DFT results

With r²SCAN+rVV10, we obtain for Br4Cl2PdRb2 [I4/mmm] a unit-cell volume of 523.2 Å³ and a number of formula units Z of 2.